First-principles data

AgZnPO4 [P21], interstitial O; r2SCAN with HSE06 band edges; (1-/2-) charge transition level above the VBM: 3.01 eV; (1-/2-) charge transition level below the CBM: 0.89 eV
Sc₆Zr₂N [C2/c, monoclinic]; r2SCAN; formation energy per atom: -0.44 eV/atom
KCuCl2 [R-3m], +2% biaxial strain in the (0001) plane; LDA; total (electronic + ionic) dielectric constant: 3.4
Cu₂SiTe₃ [Cc, monoclinic]; WC (remark: doubtful: it includes the strain energy of another functional's geometry); formation energy per atom: -0.05 eV/atom
TlScSe₂ [P6₃/mmc, hexagonal]; r2SCAN+rVV10 shifted to the HSE06 gap; n(E ⊥ c) at 589 nm: 3.16; nc(589 nm): 3.32
dysprosium aluminoborate [R32, rhombohedral], electrons in the conduction band; HSE06; Seebeck coefficient S at T = 300 K and doping concentration 1e+18 cm⁻³: -679 μV/K; Seebeck coefficient S at T = 300 K and doping concentration 1e+19 cm⁻³: -481 μV/K; Seebeck coefficient S at T = 300 K and doping concentration 1e+20 cm⁻³: -286 μV/K; Seebeck coefficient S at T = 300 K and doping concentration 1e+21 cm⁻³: -109 μV/K
Ca₂NiTiO₆ [R-3, rhombohedral]; r2SCAN+U; effective hole mass parallel to the ab plane: 2.4 m0; effective mass of holes in the c direction: 4.0 m0
Na₂CuV₂O₄F₆·2H₂O [P2₁/c, monoclinic]; r2SCAN (remark: without LO-TO splitting); highest-frequency Γ mode without LO–TO splitting: 3600 cm-1
Nb₁₃Ru₃ [Amm2, orthorhombic]; r2SCAN; avg. Bader vol. (Nb): 16.5 Å³; avg. Bader vol. (Ru): 19.8 Å³
ScZrRhCu [F-43m, cubic]; r2SCAN; formation energy per atom: -0.56 eV/atom
K₂Cu₂TiTe₄ [C222, orthorhombic]; r2SCAN+rVV10; effective mass of holes in the b direction: 0.41 m0; effective mass of holes in the c direction: 0.94 m0; a-axis hole mass mh,a: 0.97 m0
BaMgCu₂P₂ [P-3m1, trigonal]; r2SCAN; cell parameter a: 4.067 Å; c-axis lattice parameter: 7.827 Å; mass per unit volume: 5.194 g cm⁻³; mean distance to the closest neighbouring atom: 2.573 Å; shortest Cu nearest-neighbour distance: 2.364 Å; longest Cu–X distance (X = first-shell neighbor): 2.364 Å
Sc₃MgZn₂ [P4/mmm, tetragonal]; r2SCAN (remark: metallic, and in good metals electrons carry most of the heat); B/G ratio: 1.74; longitudinal elastic wave velocity (vl): 5.43 km s⁻¹; vt: 3.10 km s⁻¹; Debye velocity: 3.44 km s⁻¹; TD: 377 K; theoretical minimum κL: 0.88 W m-1 K-1
Mn₃FeRh₂As₃ [Amm2, orthorhombic]; r2SCAN; per-atom electron population of the occupied As(4s) states: 1.6; occupied As 4s band center relative to the Fermi level: -12.58 eV; per-atom electron population of the occupied As(4p) states: 3.9; occupied As 4p band center relative to the Fermi level: -4.87 eV
ZrWSi [Pnma, orthorhombic], (112) face; PBEsol; surface energy per unit area: 2.64 J/m²
pseudocubic Si₃P₄ [P-43m, cubic]; r2SCAN; maximum longitudinal piezoelectric stress coefficient: 0.12 C m⁻²; largest longitudinal piezoelectric modulus d: 0.8 pC/N; largest shear piezoelectric strain coefficient: 1.3 pC/N; absolute hydrostatic piezoelectric constant dh: 0.0 pC/N; largest longitudinal open-circuit electric field per unit uniaxial stress: 6.7 mV m/N; max. coupling kt²: 0.1 %
AgBiZrS₄ [Imma, orthorhombic]; r2SCAN; strongest IR peak position: 129 cm-1; highest infrared intensity among the vibrational modes: 1048 km/mol; total IR intensity: 4835 km/mol; frequency of the highest polar LO mode: 336 cm-1
Ca2MgAu6 [P-3m1]; r2SCAN; density of states at the Fermi level: 0.31 per eV per atom
Sr₂CuRhO₆ [I4/m, tetragonal]; r2SCAN; net spin moment: 0.40 μ_B/atom
Y6Ir3CoNi2Zn3 [Imm2], -0.75% uniaxial strain along [001]; PET-MAD-S 1.6 (machine-learned potential); atomic volume: 19.1 Å^3/atom
Ni₃Ir₃Ga₂ [Pmmm, orthorhombic]; r2SCAN; smallest nickel–nickel separation d_min: 2.51 Å; distance between the nearest nickel and iridium atoms: 2.52 Å; distance between the nearest iridium and gallium atoms: 2.53 Å
ZrSn4Se10 [P-3m1], neutral Sn vacancy (site 2 of 2), 45-atom cell; DD-RSH-CAM (remark: doubtful: the cell's symmetry or starting geometry may have kept it from a lower structure); total magnetization of the cell: 0.500 μ_B; maximum spin magnetic moment on a single atom: 0.150 μ_B
dicopper oxide, diffusion of interstitial H, cuprite, charge state -1; RPA+ on HSE06's orbitals (remark: The lowest form's or the saddle's largest moves, in the smaller cell and then in HSE06, add up to over 0.8 Å, so HSE06's value is less sure; this method missed its lab check); activation energy for 3D migration: 0.18 eV
CdCl2-type cadmium dibromide [R-3m, rhombohedral]; r2SCAN+rVV10; effective mass of electrons in the (001) plane: 0.29 m0; electron m* (∥ c): 0.31 m0